BSc3Sn (Pm-3m); MS2; cell volume V (Z = 1): 100.8 Å³